Computed values

Q: What does r2SCAN+rVV10 give for La<sub>5</sub>SiTe<sub>4</sub> (space group I4/m)?
A: The cell volume (20 atoms) is 663.6 Å³.

Q: What does DFT-PBEsol give for Rb<sub>2</sub>CuVS<sub>4</sub> (space group Fddd)?
A: The cell volume is 1649 Å³ and the number of formula units Z is 8.